Computed values

Calculations on Mo$_3$WB$_4$ (space group No. 38) with DFT-r2SCAN yield an unscreened free-carrier plasma energy ħω_p of 6.51 eV, a smallest principal value of unscreened ħω_p of 6.00 eV, a quasi-static Q$_{LSPR}$ (−ε$_1$/ε$_2$) at 633 nm of 0.48, a solar absorptance of an opaque sample of 34 %, a daylight transmission at 10 nm thickness of 23 % and a spectral width of the hyperbolic regime of 0.00 eV. With DFT-r2SCAN, we obtain for Au$_2$AgMg$_3$ (space group No. 164) an unscreened free-carrier plasma energy ħω_p of 7.86 eV, a smallest principal value of unscreened ħω_p of 7.61 eV, a first (lowest) plasmon energy of 7.81 eV, a quasi-static Q$_{LSPR}$ (−ε$_1$/ε$_2$) at 633 nm of 1.5, a solar absorptance of an opaque sample of 16 % and a daylight transmission at 10 nm thickness of 22 %. Calculations on Pd$_5$TaMg$_4$ (space group No. 123) with DFT-r2SCAN yield an unscreened free-carrier plasma energy ħω_p of 5.34 eV, a smallest principal value of unscreened ħω_p of 5.17 eV, a quasi-static Q$_{LSPR}$ (−ε$_1$/ε$_2$) at 633 nm of 0.50, a solar absorptance of an opaque sample of 31 %, a daylight transmission at 10 nm thickness of 32 % and a spectral width of the hyperbolic regime of 0.00 eV. With DFT-r2SCAN, we obtain for IrNiScY (space group No. 216) an unscreened free-carrier plasma energy ħω_p of 5.46 eV, a first (lowest) plasmon energy of 12.61 eV, a quasi-static Q$_{LSPR}$ (−ε$_1$/ε$_2$) at 633 nm of 0.35, a solar absorptance of an opaque sample of 42 %, a daylight transmission at 10 nm thickness of 45 % and an interband ε$_2$ averaged over 800–2500 nm of 31.